DFT results

Crystal  Space group  Method  Density of states at the Fermi energy [per eV per atom]
Cu1 Pt1 Sr2  P2₁/m  r²SCAN  0.36
HfTi2Ni  P4/mmm  r²SCAN  0.95